Formula; Symmetry; System; Functional; Remark; Result
K5AuF8; I-4, No. 82; -; hybrid DFT (HSE06); -; "theoretical lowest direct bandgap 3.82 eV; theoretical band gap with SOC 3.85 eV; theoretical direct gap Eg,dir with spin-orbit coupling included 3.88 eV"
amorphous Al2O3; -; Sc on Al's site, mean over sites; hybrid DFT (HSE06); "this method failed its lab check; a learned potential made the glass; the carrier often lies away from the defect"; "(1+/0) thermodynamic transition level above the valence band edge 0.55 eV; (1+/0) thermodynamic transition level below the conduction band edge 4.91 eV"
BaTi8O16 (010) surface; P-1, No. 2; outermost layer a half layer of Ba, subsurface 2 O; r²SCAN+U; -; tensile surface stress τ averaged over in-plane directions 0.9 N/m
PtPdGe4; P4/mmm, No. 123; -; hybrid DFT (HSE06); -; minimum optical phonon frequency ω_min at the Γ point (imaginary modes negative) 64.70 cm⁻¹
GaAlNAs; Cm; Pb substituting for Ga (next to 3 N), 1 in 9; DFT (PBEsol); -; ΔE_sub 1.66 eV
WRuIr2Pt; C2/m; -; DFT (r2SCAN); -; formation enthalpy -0.24 eV/atom
Cs4AuH3; Fmmm, No. 69; Fmm2 configuration; PBEsol+D3; -; electron band mass 0.36 m0
zircon-type scandium vanadate; I4_1/amd, No. 141; -; AK13; -; "⟨ε∞⟩ 4.649; directionally averaged long-wavelength refractive index 2.156; birefringence (ne − no) 0.198"
osmium sesquisilicide; Pbcn, No. 60; antimony incorporated on the silicon sublattice, Wyckoff position 8d at (0.13, 0.4, 0.4); hybrid DFT (HSE06); -; "(1+/0) thermodynamic transition level above the valence band edge 1.42 eV; (1+/0) thermodynamic transition level below the conduction band edge 0.00 eV"
Ag2MnI4; P-42m, No. 111; copper incorporated on the manganese sublattice, site fraction 1/4; HSE06+D3(BJ); -; maximum local spin moment 4.478 μB
ferroelectric tin thiohypodiphosphate; -; -; hybrid DFT (HSE06); -; theoretical lowest direct bandgap 2.90 eV
ScCoGe; P4/nmm, No. 129; -; DFT (r2SCAN); -; "wavelength of the dip in R(λ) 400 nm; reflectance at the dip minimum 42 %"
Ag5CuSn2; Fmm2, No. 42; neutral vacancy on the silver sublattice (site 2 of 5), 32-atom cell, chemical potentials of the pure elements; hybrid DFT (HSE06); doubtful: it includes the strain energy of another functional's geometry; formation enthalpy 0.50 eV
La3RhSe2; I4/mmm, No. 139; -; r²SCAN+rVV10; -; "NN La–Rh separation 2.74 Å; NN La–Se separation 3.06 Å"
cesium pentafluorotellurate(IV); Pnma, No. 62; hole carriers; HSE06 with spin–orbit coupling; The holes are so heavy that they may hop rather than move in bands, which the calculation assumes; "maximum S²σ/τ at 300 K 5.9 ×10¹⁰ W/(m K² s); maximum S²σ/τ at 600 K 7.3 ×10¹⁰ W/(m K² s); maximum S²σ/τ at 900 K 8.3 ×10¹⁰ W/(m K² s)"
CsTlCdBr4; P2_1/m, No. 11; -; r²SCAN+rVV10; -; "hole effective mass at 14° from [101] 0.92 m0; hole effective mass at 14° from [10−1] 1.6 m0; mh* along b 3.2 m0"